Calculated properties

CGeY$_3$ (Pnma, no. 62) | r2SCAN meta-GGA | field gradient Vzz (Ge): 2.67 ×10²¹ V/m² | field gradient's asymmetry (Ge): 0.92 | quadrupole coupling size (Ge): 12.7 MHz | highest NQR line (Ge): 1.96 MHz | field gradient Vzz (C): 0.54 ×10²¹ V/m² | field gradient's asymmetry (C): 1
Ca(BF4)2 (R-3) | r²SCAN+rVV10 | electron mass (in the ab plane): 4.6 m_e | electron mass (along c): 2.9 m_e
F$_5$SbZn (Cc, no. 9), 121Sb Mössbauer spectrum | r2SCAN meta-GGA | isomer shift against InSb (Sb): -5.97 mm/s | quadrupole coupling (Sb): 11.55 mm/s | field gradient Vzz (Sb): -26.3 ×10²¹ V/m² | field gradient's asymmetry (Sb): 0.13
CCsNSe (Pnma, no. 62), H interstitial defect (H$_{\mathrm{i}}$) | HSE06 hybrid DFT | transition level above valence band (+1/0): 2.12 eV | transition level below conduction band (+1/0): 2.81 eV | transition level above valence band (0/-1): 2.31 eV | transition level below conduction band (0/-1): 2.62 eV
CdN$_2$Si (I$\bar{4}$2d, no. 122) | r2SCAN meta-GGA | electron density of states mass: 0.32 m_e | effective density of conduction states at 300 K: 4.6e+18 per cm³ | distance to the next conduction band: 1.44 eV | hole mass: 1.2 m_e | hole density of states mass: 2.8 m_e | effective density of valence states at 300 K: 1.2e+20 per cm³
Al$_6$AsN$_5$ (P31m, no. 157) | optB86b-vdW (remark: doubtful: it includes the strain energy of another functional's geometry) | energy of mixing from AlN and AlAs in the P63mc structure: 164.2 meV/atom
CuInZrS3 (P21/m) | r2SCAN meta-GGA | elastic constant (C44): 28.4 GPa | elastic constant (C55): 18.8 GPa | elastic constant (C66): 15.6 GPa | elastic constant (C15): -1.2 GPa | elastic constant (C25): 0.5 GPa | elastic constant (C35): 23.2 GPa
RhRu$_4$Sc$_5$ (P4/mmm, no. 123), (110)-oriented surface, 6.7 Å film | HSE06 hybrid DFT (remark: doubtful: it includes the strain energy of another functional's geometry) | surface energy: 2.13 J/m²